r2SCAN+rVV10 predicts that CsAg2TiCl8 (No. 2) has a field gradient Vzz (Ti) of 1.14 ×10²¹ V/m², a field gradient's asymmetry (Ti) of 0.65, a quadrupole coupling size (Ti) of 6.80 MHz and a highest NQR line (Ti) of 1.39 MHz.